Simulation summary

At the HSE06 level, AlCa2N4Ta [#82] shows a magnetic moment of 0.00 μB/formula unit.